{"formula": "Hf3Zr3RuBi2", "sg": "P-62m", "xc": "AM05", "cell volume (9 atoms) [Å³]": 193.6, "volume per atom [Å³]": 21.51}
{"formula": "Pt3RuSi4Sr2", "sg": "#115", "xc": "DFT-PBEsol", "unit cell volume [Å³]": 177.0, "number of atoms in the cell": 10}